Simulation summary

BaBe2(AsO4)2 (space group P-3m1, no. 164) | r2SCAN shifted to the HSE06 gap | long-wavelength refractive index 1.64 | electronic contribution to the dielectric constant 2.69 | refractive index n (λ = 589 nm) 1.65 | birefringence Δn at long wavelengths 0.026 | birefringence Δn at 589 nm 0.027 | Abbe coefficient 62
cubic Y2O3 | r2SCAN shifted to the HSE06 gap | long-wavelength refractive index 1.89 | electronic contribution to the dielectric constant 3.56 | refractive index n (λ = 589 nm) 1.92 | Abbe coefficient 44 | threshold energy for direct absorption of 1 per micrometer 5.70 eV | calculated E_onset − Eg 0.05 eV [experiment: refractive index = 1.92 (mean index), electronic permittivity = 3.7 (from n squared)]
K3UNb2O9 (space group P-3m1, no. 164) | r2SCAN+U shifted to the HSE06 gap | long-wavelength refractive index 2.14 | electronic contribution to the dielectric constant 4.58 | refractive index n (λ = 589 nm) 2.22 | birefringence Δn at long wavelengths 0.002 | birefringence Δn at 589 nm 0.004 | Abbe coefficient 21
Ac3Mg2TaO9 (space group P-3m1) | r2SCAN shifted to the HSE06 gap | long-wavelength refractive index 2.05 | electronic contribution to the dielectric constant 4.21 | refractive index n (λ = 589 nm) 2.09 | birefringence Δn at long wavelengths 0.022 | birefringence Δn at 589 nm 0.023 | Abbe coefficient 40
K2Ac2NpS6 (space group C2/m, no. 12) | r2SCAN+rVV10 shifted to the HSE06 gap | long-wavelength refractive index 2.05 | electronic contribution to the dielectric constant 4.21 | refractive index n (λ = 589 nm) 2.13 | birefringence Δn at long wavelengths 0.147 | birefringence Δn at 589 nm 0.176 | Abbe coefficient 17
MgCdS2 (space group Pna21, no. 33) | r2SCAN shifted to the HSE06 gap | long-wavelength refractive index 2.11 | electronic contribution to the dielectric constant 4.47 | refractive index n (λ = 589 nm) 2.20 | birefringence Δn at long wavelengths 0.013 | birefringence Δn at 589 nm 0.017 | Abbe coefficient 17
Mn6O7F5 (space group Cm, no. 8) | r2SCAN+U shifted to the HSE06 gap | long-wavelength refractive index 2.10 | electronic contribution to the dielectric constant 4.40 | refractive index n (λ = 589 nm) 2.20 | birefringence Δn at long wavelengths 0.389 | birefringence Δn at 589 nm 0.411 | Abbe coefficient 12
CaZnV2O6 (space group P-1) | r2SCAN+U shifted to the HSE06 gap | long-wavelength refractive index 2.04 | electronic contribution to the dielectric constant 4.16 | refractive index n (λ = 589 nm) 2.18 | birefringence Δn at long wavelengths 0.092 | birefringence Δn at 589 nm 0.181 | threshold energy for direct absorption of 1 per micrometer 2.53 eV